- SnSi8C (space group #160): PBEsol cell volume V (hexagonal axes) 575.9 Å³, number of formula units Z 3
- gamma-Fe2WO6: r2SCAN cell volume V (36 atoms) 377.6 Å³, volume per atom 10.49 Å³
- gallium vanadium sulfide GaV4S8 (space group #216): PBE cell volume V (52 atoms) 920.9 Å³
- B4NAsSb2 (space group #38): vdW-DF2 cell volume V (Z = 2) 241.8 Å³
- Rb4KTl3Br8 (space group R-3m): r²SCAN+rVV10 cell volume V (hexagonal axes) 1819 Å³, number of atoms in the cell 48
- holmium palladium germanide HoPd2Ge (space group #62): r2SCAN cell volume V 287.4 Å³, number of formula units Z 4
- strontium lead oxide Sr6PbO8 (space group #225): r2SCAN cell volume V 1063 Å³, number of formula units Z 4
- YInSc8Ga2N12 (space group #12): PET-OMat-S (machine-learned potential) cell volume V (Z = 2) 562.6 Å³